Compound & Symmetry & Method & Remark & Result \\
\hline
Ti₂Si & P6̄2m & PBEsol & - & unit cell volume 138.3 Å³; number of atoms in the cell 9; volume per atom 15.37 Å³ \\
In(OH)3 & R-3 & RPBE & - & unit cell volume (hexagonal axes) 829.1 Å³; number of atoms in the cell 84 \\
magnesium aluminate & R3m & PET-OMat-S (machine-learned potential) & - & unit cell volume (hexagonal axes, 168 atoms) 1636 Å³; volume per atom 9.738 Å³ \\
TlInPBi & Cc & r2SCAN & - & unit cell volume (16 atoms) 521.1 Å³; volume per atom 32.57 Å³ \\
PtCuAl₃ & I4mm & r2SCAN & - & unit cell volume (Z = 2) 142.9 Å³ \\
carbon dioxide & P4₂/mnm & HSE06+D3 & doubtful: two programs disagree under rVV10 & unit cell volume (6 atoms) 90.62 Å³ \\
Ti₃MoIr₂ & Cmmm & N12 & - & unit cell volume 176.3 Å³; number of formula units Z 2 \\
Mo4Ag & P-1 & EAM (force field) & - & unit cell volume (Z = 1) 80.85 Å³ \\
Ti₃ZrC₂As₂ & P3m1 & PBEsol & - & unit cell volume 109.4 Å³; number of atoms in the cell 8 \\
monoclinic gallium(III) sulfide & - & revPBE+D3 & - & unit cell volume 416.8 Å³; number of formula units Z 4 \\
yttrium monosilicide & Pnma & r2SCAN & - & unit cell volume (Z = 4) 173.6 Å³ \\
ScAl3O6 & P2 & r2SCAN & - & unit cell volume 186.2 Å³; number of formula units Z 2 \\